Calculated properties

| Crystal | Method | Remark | Result |
|---|---|---|---|
| glassy Si46C25N19H10 (ρ = 2.580 g/cm³) | r2SCAN+rVV10 | a learned potential made the glass; this method failed its lab check; its conductivities tend to be low | Allen–Feldman thermal conductivity κ_AF at T = 600 K 1.30 W/m·K |
| glassy 47.9TiO2-19.8Al2O3-32.3HfO2 (mol%) | r2SCAN+rVV10 | a learned potential made the glass; this method failed its lab check; its conductivities tend to be low | Allen–Feldman thermal conductivity κ_AF at T = 100 K 0.425 W/m·K; Allen–Feldman thermal conductivity κ_AF at T = 150 K 0.640 W/m·K; Allen–Feldman thermal conductivity κ_AF at T = 200 K 0.808 W/m·K; Allen–Feldman thermal conductivity κ_AF at T = 250 K 0.933 W/m·K; Allen–Feldman thermal conductivity κ_AF at T = 400 K 1.14 W/m·K; Allen–Feldman thermal conductivity κ_AF at T = 500 K 1.21 W/m·K |